Computed values

| Compound | Symmetry | Method | Remark | Net moment [μB per formula unit] |
|---|---|---|---|---|
| tetragonal InMnSc₂ | No. 123 | r²SCAN | - | 3.03 |
| Ni5Rh2Cu2 | C2/m | r²SCAN | - | 5.60 |
| cubic ferroferric oxide | - | vdW-DF3-opt2 | - | 4.00 |
| Cd2B2O5 | P-1 | HSE | - | 0.00 |
| rhombohedral Be₂GeO₄ | No. 148 | r²SCAN | - | 0.00 |
| Mo2Tc5Ge2 | I4/mmm | r²SCAN | - | 0.00 |
| cubic Fe₃Mo | No. 225 | GGA-PBE | - | 5.99 |
| ScCoBO4 | Pmc21 | r²SCAN | - | 0.00 |
| perovskite LaNiO₃ | No. 167 | r²SCAN+U | - | 1.0 |
| tetragonal C₅Ta₄Y | No. 87 | r²SCAN | - | 0.00 |
| Cu3Ti2Nb2O12 | C2/m | r²SCAN | - | 0.00 |
| tetragonal AsSeU | No. 129 | GGA-PBEsol | - | 2.25 |
| orthorhombic Mg₂S₂SeZn | No. 36 | r²SCAN+rVV10 | - | 0.00 |
| tetragonal magnesium silicide | No. 136 | r²SCAN | - | 0.00 |
| double perovskite CoFeLa₂O₆ | No. 148 | SCAN | - | 5.01 |
| orthorhombic BeSiTi | No. 62 | r²SCAN | - | 0.00 |
| tetragonal Be₂LaRh₂ | No. 139 | GGA-PBE | - | 0.00 |
| rhombohedral BrClTl₂ | No. 166 | r²SCAN+rVV10 | - | 0.00 |
| orthorhombic CCr₃N₂ | No. 71 | GGA-PBE | other calculations of this phase find no net moment | 4.51 |
| trigonal Cl₁₁H₃N₂Si₃ | No. 143 | r²SCAN+D4 | - | 0.00 |
| Heusler MnNi₂Si | - | GGA-PBEsol | - | 3.68 |
| rhombohedral Br₆Na₃Sm | No. 148 | MS-B86bl | other calculations of this phase find no net moment | 5.0 |
| trigonal FeO₆Sb₂Y | No. 163 | r²SCAN+U | - | 0.00 |
| Fe2CoAu | Pmmm | GGA-PBEsol | another spin order may be lower | 6.83 |